Calculated properties

[r2SCAN+rVV10] amorphous Ta55Hf27Al18 oxide (remark: a learned potential made the glass): ion-clamped dielectric constant = 4.13, static relative permittivity = 17.2